Formula, Space group, Method, Remark, Result
orthorhombic Mn2VCr3W2O16, Imm2, DFT-r2SCAN, not the ground state, total spin moment 17.00 μB/formula unit
orthorhombic DyNiGe3, Cmmm, DFT-r2SCAN, 4f moments left out, total magnetic moment 0.00 μB/formula unit
trigonal Ca3Si8P8Cl6, P312, r2SCAN+rVV10, -, magnetic moment per formula unit 0.00 μB
cubic CoRuAs, F-43m, DFT-r2SCAN, doubtful; another spin order may be lower, magnetic moment 0.67 μB per formula unit
tetragonal CuHg2GaS4, I-42m, r2SCAN+rVV10, -, total magnetic moment 0.00 μB per formula unit
trigonal Co2Al, P-3m1, DFT-r2SCAN, -, total magnetic moment 2.87 μB per formula unit
tetragonal Na2Hg3PbBi4, P4/mmm, DFT-r2SCAN, -, total magnetic moment per formula unit 0.00 μB
orthorhombic CdBO2F, Cmc21, DFT-r2SCAN, -, total magnetic moment 0.00 μB per formula unit
orthorhombic FeCrTiS4, Imma, DFT-r2SCAN, -, magnetic moment per formula unit 0.00 μB
TaNiGe, Pnma, DFT-r2SCAN, -, total magnetic moment per formula unit 0.00 μB
312 MAX phase Ti3GeC2, -, OFR2, -, net moment 0.00 μB/formula unit
tetragonal MnFe5Ni2, I4/mmm, optPBE-vdW, another spin order may be lower, total spin moment per formula unit 15.26 μB
monoclinic Na2CaSiS4, Pc, r2SCAN+rVV10, -, total magnetic moment 0.00 μB per formula unit
orthorhombic CsZnGaS3, P2221, DFT-r2SCAN, -, magnetic moment 0.00 μB/formula unit
cubic Ce2Ni21B6, Fm-3m, DFT-r2SCAN, -, net magnetic moment 0.00 μB per formula unit
tetragonal La2FeAlO6, P4/mmm, DFT-r2SCAN, doubtful; another spin order may be lower, magnetic moment per formula unit 2.48 μB